We ran r²SCAN on Pd5AgHg2 in I4/mmm and found that its unit cell volume is 262.6 Å³ and its number of atoms in the cell is 16.
When NdBCTe in Cmce is calculated with r2SCAN+rVV10, the unit cell volume (32 atoms) is 599.7 Å³.
We ran CHGNet 0.3.0 (machine-learned potential) on FeZnSSe in Cm and found that its unit cell volume is 173.0 Å³ and its number of atoms in the cell is 8.
We ran PBE on YScGe in P4/nmm and found that its unit cell volume is 140.0 Å³ and its number of formula units Z is 2.
We ran r2SCAN+rVV10 on ThSnCl8 in C2 and found that its unit cell volume (Z = 2) is 525.8 Å³.
When MnCo in Pm-3m is calculated with r²SCAN, the unit cell volume is 22.97 Å³ and the number of formula units Z is 1.
We ran r²SCAN on ZrTiW2C3 in Cm and found that its unit cell volume is 170.8 Å³ and its number of atoms in the cell is 14.
When NaCu7O4 in C2/m is calculated with PBEsol, the unit cell volume is 319.4 Å³ and the number of atoms in the cell is 24.
We ran rSCAN on MgZnMo2O8 in P2 and found that its unit cell volume is 129.8 Å³ and its number of formula units Z is 1.
When Cd2SiGeP3Bi in P1 is calculated with LDA, the unit cell volume is 188.7 Å³ and the number of atoms in the cell is 8.
We ran MACE-MPA-0 (machine-learned potential) on KGaH2 in Cmcm and found that its unit cell volume is 299.0 Å³, its number of atoms in the cell is 16 and its volume per atom is 18.69 Å³.
When SrAuZnSi2 in I-4m2 is calculated with SevenNet-l3i5 (machine-learned potential), the unit cell volume is 195.9 Å³ and the number of atoms in the cell is 10.
When Y7As3Se6 in C2/m is calculated with r²SCAN, the unit cell volume (32 atoms) is 836.8 Å³.
When MgRh3 in Imm2 is calculated with r²SCAN, the unit cell volume is 113.0 Å³ and the number of atoms in the cell is 8.
We ran HSE06 on Sr3Lu4O9 in R32 and found that its unit cell volume (hexagonal axes, 48 atoms) is 739.6 Å³.
We ran r2SCAN+rVV10 on Ba3SrBi6Se13 in P21/m and found that its unit cell volume (Z = 2) is 1390 Å³.